{"compound": "orthorhombic Zn₄SSe₂Te", "space_group": "Pmm2", "system": "+3.6% shear, axes [100] and [010]", "method": "PET-MAD-S 1.6 (machine-learned potential)", "lowest zone-center optical phonon frequency (negative if imaginary) [cm^-1]": 55.20}
{"compound": "NiAs-type IrSn", "system": "under an applied pressure of 3 GPa", "method": "HSE06", "lowest zone-center optical phonon frequency (negative if imaginary) [cm^-1]": 111.9}